Computed values

Ti2SeS3 (R-3m) / r2SCAN+rVV10 / real part of the relative permittivity at 633 nm 3.1 / imaginary relative permittivity (2nk) at 633 nm 16
Hg$_{5}$SeTe$_{4}$ (#119) / r2SCAN meta-GGA / heat of formation -0.20 eV per atom
SnZnP$_{2}$ (#115), n-type conduction / HSE06 + spin-orbit coupling / largest ratio of power factor to scattering time at 300 K with a thermopower of at least 100 μV/K in magnitude 4.8 ×10¹⁰ W/(m K² s) / largest ratio of power factor to scattering time at 600 K with a thermopower of at least 100 μV/K in magnitude 15 ×10¹⁰ W/(m K² s) / largest ratio of power factor to scattering time at 900 K with a thermopower of at least 100 μV/K in magnitude 39 ×10¹⁰ W/(m K² s)
MAX-phase Zr$_{2}$InN(0001)/trigonal ZrSe$_{2}$(0001) / r2SCAN+rVV10 with HSE06 band edges (remark: this method failed a lab check: a barrier's change between two metals on one substrate) / electron injection barrier 0.156 eV / hole injection barrier 0.690 eV
LuCl$_{3}$ (#176) / HSE06+BSE (remark: doubtful) / E$_{b}$^exc of the direct-exciton ground state 0.666 eV / index of refraction at 589 nm (excitons included) 2.087
LaSbS2Br2 (P21/c), Br on S's site, site 4e at 0.16 0.07 0.81 / r2SCAN+rVV10 with HSE06 band edges (remark: further charges may be stable) / zero-phonon line for hole capture in charge state 0 2.05 eV / d$_{FC}$ (hole capture, initial charge state 0) 0.71 eV / mean phonon energy ħω for hole capture at q = 0 17 meV / lower limit of the Huang-Rhys parameter for hole capture at q = 0 42.9 / classical barrier for nonradiative hole capture in charge state 0 0.63 eV / emission peak energy for radiative hole capture in charge state 0 1.33 eV
V5(PO4)2(P2O7)2 (P21/c) / r2SCAN+U / Fermi-level DOS projected onto V 3d orbitals (per eV per V atom) 1.47 / Fermi-level DOS projected onto P 3p orbitals (per eV per P atom) 0.013 / Fermi-level DOS projected onto O 2p orbitals (per eV per O atom) 0.040
GaNi$_{3}$Mg$_{2}$ (#194) / r2SCAN meta-GGA / NN Ni–Ga separation 2.40 angstrom / Ni–Ni nearest-neighbor distance 2.40 angstrom / NN Mg–Ni separation 2.76 angstrom